Simulation summary

B20 CoSi (space group P213, no. 198) by vdW-DF -> conventional cell volume (Z = 4) 90.86 Å³